Crystal, Symmetry, Case, Theory, Result, experiment
Ti₃Ni₂Au₃, P-62m, -, DFT (r2SCAN), energy above hull 24 meV/atom; cohesive energy 4.66 eV/atom; states at Fermi level 0.65 per eV per atom; unenhanced Sommerfeld coefficient 12.24 mJ/(mol K²); density 11.64 g/cm³; formation energy with spin-orbit coupling -0.485 eV/atom, -
SrCu₃P₂, C2/m, -, DFT (r2SCAN), energy above hull 0.0 meV/atom; cohesive energy 3.93 eV/atom; states at Fermi level 0.20 per eV per atom; unenhanced Sommerfeld coefficient 2.88 mJ/(mol K²); density 5.86 g/cm³, -
Pt₃RhTe₈, C2/m, -, r2SCAN+rVV10, energy above hull 0.0 meV/atom; cohesive energy 4.14 eV/atom; states at Fermi level 0.18 per eV per atom; unenhanced Sommerfeld coefficient 5.3 mJ/(mol K²); density 9.54 g/cm³; formation energy with spin-orbit coupling -0.434 eV/atom, -
Cr₂GeC MAX phase, P6₃/mmc, "double counting: fixed, bands: pbesol, kelvin: 600", "PBEsol+DMFT at 600 K with a fixed double counting, paramagnetic", "paramagnet's gap by DMFT 0.0 eV; mass enhancement by DMFT 1.53; electronic heat capacity coefficient γ by DMFT, per formula unit 12.8 mJ/(mol K²); paramagnet's largest lasting local moment along one axis by DMFT 0.48 μB; largest instantaneous local moment along one axis by DMFT 1.98 μB", "Cr2GeC (Cr2AlC type, P63/mmc): band gap 0 eV (a metal, no gap), Sommerfeld coefficient 26.12 mJ/(mol K²) (specific heat)"
CaLaGaAl, F-43m, -, DFT (r2SCAN), energy above hull 119 meV/atom; cohesive energy 3.53 eV/atom; states at Fermi level 0.64 per eV per atom; unenhanced Sommerfeld coefficient 6.00 mJ/(mol K²); density 4.36 g/cm³, -
stoichiometric Pd₅Al₃, -, -, DFT (r2SCAN), volume change on forming from the elements -6.60 %; heat of formation -664.8 kJ/mol; energy above competing phases 0.232 kJ/mol; Young's modulus 148 GPa; bulk modulus 174 GPa; shear modulus 55 GPa, -
Pu₂BrF₄, R-3m, -, DFT (r2SCAN), energy above hull 0.0 meV/atom; cohesive energy 5.25 eV/atom; states at Fermi level 1.09 per eV per atom; unenhanced Sommerfeld coefficient 17.92 mJ/(mol K²); density 8.83 g/cm³; formation energy with spin-orbit coupling -3.561 eV/atom, -
CsOsH₂Br₈, P-1, -, r2SCAN+rVV10, isochoric heat capacity (50 K) 143 J/(mol K); isochoric heat capacity (100 K) 206 J/(mol K); isochoric heat capacity (200 K) 248 J/(mol K); isochoric heat capacity (298 K) 264 J/(mol K); isochoric heat capacity (600 K) 281 J/(mol K); isochoric heat capacity (1000 K) 289 J/(mol K), -
MgHfPd2, Fm-3m, -, PBEsol+DMFT, electronic heat capacity coefficient γ 5.520 mJ/(mol K²), -
Y₃ScS₄, Pm-3m, -, PET-OMAD-S (machine-learned potential), mean linear thermal expansion coefficient at 300 K 10.53 10⁻⁶/K; mean Grüneisen parameter at 300 K 1.660; heat capacity at constant pressure at 300 K 184.48 J/(mol K); entropy at 298.15 K 229.44 J/(mol K), -
CaInGe, C2/m, -, DFT (r2SCAN), energy above hull 55 meV/atom; cohesive energy 3.31 eV/atom; states at Fermi level 0.23 per eV per atom; unenhanced Sommerfeld coefficient 1.59 mJ/(mol K²); density 5.14 g/cm³, -
BaBeSi, Pnma, -, PET-OMAD-S (machine-learned potential), lowest optical phonon at the zone centre (negative if imaginary) 50.95 cm⁻¹; mean linear thermal expansion coefficient at 300 K 11.53 10⁻⁶/K; mean Grüneisen parameter at 300 K 0.933; heat capacity at constant pressure at 300 K 65.58 J/(mol K); entropy at 298.15 K 91.35 J/(mol K), -
Y₅CoZn₄, P4/mmm, -, DFT (r2SCAN), energy above hull 0.0 meV/atom; cohesive energy 3.46 eV/atom; states at Fermi level 0.74 per eV per atom; unenhanced Sommerfeld coefficient 17.5 mJ/(mol K²); density 5.76 g/cm³, -
MgMnRuGa, F-43m, -, DFT (r2SCAN), energy above hull 40 meV/atom; cohesive energy 3.74 eV/atom; states at Fermi level 0.28 per eV per atom; unenhanced Sommerfeld coefficient 2.64 mJ/(mol K²); density 7.18 g/cm³, -
SrLaZn₄, P6/mmm, -, DFT (r2SCAN), energy above hull 0.0 meV/atom; cohesive energy 2.26 eV/atom; states at Fermi level 0.96 per eV per atom; unenhanced Sommerfeld coefficient 13.56 mJ/(mol K²); density 5.64 g/cm³, -
(110) Sc₂RhZn surface, Fm-3m, 4.6 Å film, PBEsol+DMFT, electronic heat capacity coefficient γ 10.828 mJ/(mol K²), -